Computed values

| formula | symmetry | theory | result |
|---|---|---|---|
| Rb2AgBr7 | I4/mmm | DFT-r2SCAN | unit cell volume (Z = 2) 720.4 Å³ |
| wurtzite tin carbide | - | rev-vdW-DF2 | unit cell volume 64.94 Å³; number of atoms in the cell 4; volume per atom 16.24 Å³ |
| alpha-cesium chloride | - | PET-OMAD-S (machine-learned potential) | unit cell volume 67.08 Å³; number of atoms in the cell 2; volume per atom 33.54 Å³ |
| GeTe2 | I4/mcm | MACE-MPA-0 (machine-learned potential) | unit cell volume (12 atoms) 333.3 Å³ |
| cubic STO | Pm-3m | DFT-PBEsol | unit cell volume (Z = 1) 58.97 Å³ |
| Y2Cu4As5 | I4/mmm | DFT-HSE06 | unit cell volume 391.7 Å³; number of formula units Z 2 |
| Ti5Mo4Cu | P4/mmm | EAM (force field) | unit cell volume 161.5 Å³; number of formula units Z 1 |
| K2PrSbS4 | P2/c | r2SCAN+rVV10 | unit cell volume (16 atoms) 439.2 Å³ |
| spinel CdRh2O4 | - | DFT-r2SCAN | unit cell volume (56 atoms) 680.4 Å³; volume per atom 12.15 Å³ |
| ScAg2GaS4 | I-4 | DFT-PBEsol | unit cell volume 353.3 Å³; number of atoms in the cell 16; volume per atom 22.08 Å³ |
| Ta5Al | Cmmm | PET-MAD-S 1.6 (machine-learned potential) | unit cell volume (Z = 2) 210.9 Å³ |
| bismuth indate | Pnma | DFT-HSE06 | unit cell volume 273.3 Å³; number of atoms in the cell 20 |